First-principles data

* intermetallic CePt₄Al₄ (space group No. 87): DFT (r2SCAN) (remark: the magnetic order is undecided) max. atomic moment 1.06 μB, volume magnetization μ_0M 0.00 T, absolute spin polarisation at the Fermi level 0.0 %, energy by which FM order is favored over the best competing order -1 meV per magnetic atom
* Mn₃Ba₂Sb₂Te₂ (space group No. 115): DFT (r2SCAN) max. atomic moment 4.41 μB, volume magnetization μ_0M 0.21 T, energy by which FM order is favored over the best competing order -222 meV per magnetic atom